Computed values

Sr3Cu2IrO9 (P-3m1) was studied in DFT (r2SCAN), where its nearest neighbours (Cu–O) equals 1.91 Å, its nearest neighbours (Ir–O) equals 1.92 Å and its nearest neighbours (Sr–O) equals 2.69 Å.
Y3IrAl3Ge2 (P-62m) was studied in DFT (r2SCAN), where its shear modulus equals 74.5 GPa, its Young's modulus equals 180 GPa, its Poisson ratio equals 0.21, its density equals 6.42 g/cm³, its hydrostatic bulk modulus equals 102 GPa and its universal anisotropy index equals 0.37.
C$_{13}$H$_{14}$N$_{2}$O$_{2}$ (P$\bar{1}$) was studied in r2SCAN+rVV10, where its mean Bader basin volume (C) equals 10.0 Å³, its mean Bader basin volume (H) equals 6.2 Å³, its mean Bader basin volume (O) equals 16.1 Å³ and its mean Bader basin volume (N) equals 12.6 Å³.
Within SevenNet-0 (machine-learned potential), MgCu$_{5}$ (P6/mmm) is found to have an energy of formation of 0.0 eV/atom.